| Compound | Space group | Method | Average interband contribution to Im(ε) in the 800–2500 nm range |
|---|---|---|---|
| Sc6GaS5 | C2/m | DFT (r2SCAN) | 10 |
| tetragonal MgPt5Sb (magnesium platinum antimonide) | P4/mmm | DFT (r2SCAN) | 40 |
| orthorhombic Tb3Ir2Ge3 (terbium iridium germanide) | Cmcm | DFT (r2SCAN) | 28 |
| hexagonal intermetallic Ta2IrGa3 | P63/mmc | DFT (r2SCAN) | 35 |
| tetragonal La2RuOsP2O2 | P-4m2 | DFT (r2SCAN) | 3.0 |
| tetragonal intermetallic Rh4Ir4Pt | I4/mmm | DFT (r2SCAN) | 78 |
| tetragonal intermetallic WPd12Al3 | P4/mmm | DFT (r2SCAN) | 46 |
| orthorhombic Zr4C2Sb | Cmcm | DFT (r2SCAN) | 30 |
| trigonal Rh2SnS3 (rhodium tin sulfide) | P-3m1 | DFT (r2SCAN) | 30 |
| orthorhombic intermetallic YNiSn2 | Immm | DFT (r2SCAN) | 24 |
| hexagonal Y3Zr2Sb3 (yttrium zirconium antimonide) | P63/mcm | r2SCAN+rVV10 | 23 |
| orthorhombic Y3Rh4As4 (yttrium rhodium arsenide) | Immm | DFT (r2SCAN) | 24 |
| tetragonal intermetallic ScPd6Au | P4/mmm | DFT (r2SCAN) | 38 |
| Ta2ReBe2 | P4/mbm | DFT (r2SCAN) | 29 |
| tetragonal intermetallic Hf4Zn | I4/mmm | DFT (r2SCAN) | 36 |
| Y3IrIn5 | P-62m | DFT (r2SCAN) | 25 |
| Rh2GeSi | P21/m | DFT (r2SCAN) | 11 |
| orthorhombic intermetallic MgPt2Cu | Cmmm | DFT (r2SCAN) | 24 |
| orthorhombic intermetallic YMg2ZnSn2 | Pmc21 | DFT (r2SCAN) | 31 |
| Rh4CuGa3 | R-3m | DFT (r2SCAN) | 21 |
| rhombohedral Th5Sb4As | R-3m | r2SCAN+rVV10 | 8.7 |
| tetragonal intermetallic Sr5Rh2Bi | I4/mcm | DFT (r2SCAN) | 18 |
| monoclinic intermetallic La2PdGa2 | C2/m | DFT (r2SCAN) | 38 |
| orthorhombic intermetallic LaPdPt | Imma | DFT (r2SCAN) | 43 |